Computed values

compound & space group & functional & remark & total spin moment [μB/formula unit] \\
\hline
HfZrN2 & P4/mmm & DFT (r2SCAN) & - & 0.00 \\
BaSrHg$_2$O$_4$ (barium strontium mercury oxide) & Pnnm, orthorhombic & DFT (r2SCAN) & - & 0.00 \\
Hf2WO6 & Cmmm & DFT (r2SCAN) & the magnetic order is undecided & 1.00 \\
Nb$_3$Re intermetallic & Fm$\bar{3}$m, cubic & DFT (r2SCAN) & - & 0.00 \\